Simulation summary

r²SCAN+rVV10 run on MgMnIn4Se8 [R3m], at 600 K finished: force from third-order IFCs as % of that from second-order IFCs at classical thermal displacements = 29, four-phonon percentage of the total scattering rate of heat-carrying phonons = 15, percentage of lattice thermal conductivity from wave-like tunnelling = 18
r²SCAN+rVV10 run on In2 Mg3 Se6 [R3], temp. 300 K finished: force from third-order IFCs as % of that from second-order IFCs at classical thermal displacements = 21, four-phonon percentage of the total scattering rate of heat-carrying phonons = 9, percentage of lattice thermal conductivity from wave-like tunnelling = 2
r²SCAN run on ordered Ba0.5Ca0.5SeO4 [R-3], temp. 300 K finished: force from third-order IFCs as % of that from second-order IFCs at classical thermal displacements = 16, four-phonon percentage of the total scattering rate of heat-carrying phonons = 16, percentage of lattice thermal conductivity from wave-like tunnelling = 21
r²SCAN run on K2 O2 Sn1 [P2_12_12_1], temp. 300 K finished: force from third-order IFCs as % of that from second-order IFCs at classical thermal displacements = 23, four-phonon percentage of the total scattering rate of heat-carrying phonons = 12, percentage of lattice thermal conductivity from wave-like tunnelling = 18
r²SCAN+U run on tetragonal CuCr2O4 [I4_1/amd], temp. 600 K finished: force from third-order IFCs as % of that from second-order IFCs at classical thermal displacements = 21, four-phonon percentage of the total scattering rate of heat-carrying phonons = 16, percentage of lattice thermal conductivity from wave-like tunnelling = 19
r²SCAN run on Ca2 F6 Sr1 [I4/mmm], temp. 300 K finished: force from third-order IFCs as % of that from second-order IFCs at classical thermal displacements = 19, four-phonon percentage of the total scattering rate of heat-carrying phonons = 10, percentage of lattice thermal conductivity from wave-like tunnelling = 9
r²SCAN run on As1 Co1 V1 [Pnma], temp. 300 K finished: force from third-order IFCs as % of that from second-order IFCs at classical thermal displacements = 16, four-phonon percentage of the total scattering rate of heat-carrying phonons = 4, percentage of lattice thermal conductivity from wave-like tunnelling = 1
r²SCAN+U run on Ge1 Mn1 O6 Te1 [P312], temp. 300 K finished: force from third-order IFCs as % of that from second-order IFCs at classical thermal displacements = 12, four-phonon percentage of the total scattering rate of heat-carrying phonons = 5, percentage of lattice thermal conductivity from wave-like tunnelling = 2
r²SCAN+rVV10 run on Ba1 P3 [P2_1/c], temp. 600 K finished: force from third-order IFCs as % of that from second-order IFCs at classical thermal displacements = 28, four-phonon percentage of the total scattering rate of heat-carrying phonons = 12, percentage of lattice thermal conductivity from wave-like tunnelling = 18
r²SCAN run on Mg2 Mo1 N4 Sr1 [Pmn2_1], temp. 300 K finished: force from third-order IFCs as % of that from second-order IFCs at classical thermal displacements = 15, four-phonon percentage of the total scattering rate of heat-carrying phonons = 3, percentage of lattice thermal conductivity from wave-like tunnelling = 3
r²SCAN run on Bi1 O6 Pd1 Sb1 [P312], temp. 300 K finished: force from third-order IFCs as % of that from second-order IFCs at classical thermal displacements = 14, four-phonon percentage of the total scattering rate of heat-carrying phonons = 7, percentage of lattice thermal conductivity from wave-like tunnelling = 3
r²SCAN run on CuAl5S8 thiospinel, temp. 600 K finished: force from third-order IFCs as % of that from second-order IFCs at classical thermal displacements = 23, four-phonon percentage of the total scattering rate of heat-carrying phonons = 11, percentage of lattice thermal conductivity from wave-like tunnelling = 14
r²SCAN run on melilite-type Sm2Be2GeO7, temp. 600 K finished: force from third-order IFCs as % of that from second-order IFCs at classical thermal displacements = 22, four-phonon percentage of the total scattering rate of heat-carrying phonons = 9, percentage of lattice thermal conductivity from wave-like tunnelling = 17
r²SCAN run on ordered Zr0.25Ti0.75N [Pm-3m], temp. 300 K finished: force from third-order IFCs as % of that from second-order IFCs at classical thermal displacements = 12, four-phonon percentage of the total scattering rate of heat-carrying phonons = 11, percentage of lattice thermal conductivity from wave-like tunnelling = 2
r²SCAN run on CaO2 [C2/c], at 300 K finished: force from third-order IFCs as % of that from second-order IFCs at classical thermal displacements = 23, four-phonon percentage of the total scattering rate of heat-carrying phonons = 11, percentage of lattice thermal conductivity from wave-like tunnelling = 2
r²SCAN+rVV10 run on Ge1 O8 S2 [C2/c], temp. 300 K finished: force from third-order IFCs as % of that from second-order IFCs at classical thermal displacements = 12, four-phonon percentage of the total scattering rate of heat-carrying phonons = 20, percentage of lattice thermal conductivity from wave-like tunnelling = 8
r²SCAN run on O4 Pd1 Ti1 [Cmmm], temp. 300 K finished: force from third-order IFCs as % of that from second-order IFCs at classical thermal displacements = 13, four-phonon percentage of the total scattering rate of heat-carrying phonons = 10, percentage of lattice thermal conductivity from wave-like tunnelling = 2
r²SCAN run on B2 MnNi [Pm-3m], temp. 600 K finished: force from third-order IFCs as % of that from second-order IFCs at classical thermal displacements = 19, four-phonon percentage of the total scattering rate of heat-carrying phonons = 24, percentage of lattice thermal conductivity from wave-like tunnelling = 1
r²SCAN run on Al1 Pt1 Ta1 [F-43m], temp. 600 K finished: force from third-order IFCs as % of that from second-order IFCs at classical thermal displacements = 17, four-phonon percentage of the total scattering rate of heat-carrying phonons = 12, percentage of lattice thermal conductivity from wave-like tunnelling = 0.00
r²SCAN run on BaMg2Si2O7 [C2/c], at 300 K finished: force from third-order IFCs as % of that from second-order IFCs at classical thermal displacements = 14, percentage of lattice thermal conductivity from wave-like tunnelling = 41
r²SCAN run on Ga1 N3 Sr3 [P6_3/m], temp. 300 K finished: force from third-order IFCs as % of that from second-order IFCs at classical thermal displacements = 18, four-phonon percentage of the total scattering rate of heat-carrying phonons = 5, percentage of lattice thermal conductivity from wave-like tunnelling = 4
r²SCAN run on L12 NbRu3, temp. 600 K finished: force from third-order IFCs as % of that from second-order IFCs at classical thermal displacements = 23, four-phonon percentage of the total scattering rate of heat-carrying phonons = 32, percentage of lattice thermal conductivity from wave-like tunnelling = 3
r²SCAN+rVV10 run on InAlAs2 [R3m], at 300 K finished: force from third-order IFCs as % of that from second-order IFCs at classical thermal displacements = 17, four-phonon percentage of the total scattering rate of heat-carrying phonons = 13, percentage of lattice thermal conductivity from wave-like tunnelling = 0.00
r²SCAN run on Cu1 Ga1 S1 Se1 [Cc], temp. 600 K finished: force from third-order IFCs as % of that from second-order IFCs at classical thermal displacements = 29, four-phonon percentage of the total scattering rate of heat-carrying phonons = 20, percentage of lattice thermal conductivity from wave-like tunnelling = 5